Calculated properties

| crystal | space group | system | functional | result |
|---|---|---|---|---|
| CaZrAs$_{2}$O$_{8}$ | C2/m | - | DFT-r2SCAN | bulk over shear modulus 1.53; longitudinal sound speed 5.31 km/s; transverse sound speed 3.14 km/s; mean sound speed 3.48 km/s; Debye temperature 428 K; minimum lattice thermal conductivity 1.1 W/(m K) |
| Zn$_{3}$CuV | C2/m | - | DFT-r2SCAN | quadrupole coupling size (Cu) 5.53 MHz; highest NQR line (Cu) 2.96 MHz |
| orthorhombic silver sulfate (011)/cubic barium stannate (110) interface | - | - | r²SCAN+rVV10 with HSE06 band edges | valence offset (film less substrate) 0.18 eV; conduction offset (film less substrate) 0.76 eV |
| GaOF | P4$_{1}$2$_{1}$2 | holes | HSE06 + SOC | Seebeck coefficient at 600 K (doping 1e+18 per cm³) 766 μV/K; Seebeck coefficient at 600 K (doping 1e+19 per cm³) 568 μV/K; Seebeck coefficient at 600 K (doping 1e+20 per cm³) 371 μV/K; Seebeck coefficient at 600 K (doping 1e+21 per cm³) 186 μV/K |
| Pt$_{2}$YMgSi$_{2}$ | P-3m1 | - | DFT-r2SCAN | resistivity from phonons at 300 K (in the basal plane) 15.68 μΩ cm; resistivity from phonons at 300 K (along c) 62.71 μΩ cm; electron-phonon coupling constant λ 0.595; electrons' mean free path at 300 K 6.867 nm |
| Al$_{4}$Cu$_{3}$Co | P4/mmm | - | DFT-PBEsol | magnetic moment 0.0 μB/atom |
| C$_{16}$H$_{16}$N$_{6}$O$_{8}$ | C2 | - | DFT-HSE06 | calculated least direct gap 4.23 eV; calculated band gap with spin-orbit coupling 4.23 eV |
| IrMn$_{3}$Ti$_{4}$ | Pmmm | - | r²SCAN + SOC | spin magnetisation 0.17 T |
| K2CrBr4 | P4/mmm | - | r²SCAN+U+rVV10 | magnetic moment 0.0 μB/atom |
| Rh$_{9}$NiMo$_{2}$ | P-1 | - | DFT-r2SCAN | volume 14 Å³/atom |
| InScSr$_{2}$O$_{4}$F$_{2}$ | P2$_{1}$/c | - | DD-r²SCANH with spin-orbit coupling | calculated band gap 6.1 eV |